Simulation summary

We ran r²SCAN+rVV10 on PdBa2 in P-3m1 and found that its total spin moment per formula unit is 0.00 μB.

When Ni4PdCo2Mn in P-4m2 is calculated with GGA-PBEsol (remark: another spin order may be lower), the total magnetic moment is 8.90 μB per formula unit.

We ran r²SCAN on Ni5Zn2SiB2 in P4/mbm and found that its magnetic moment per formula unit is 0.00 μB.

We ran PBEsol+SOC on Al2Fe7 in P-3m1 and found that its net moment is 15.22 μB per formula unit.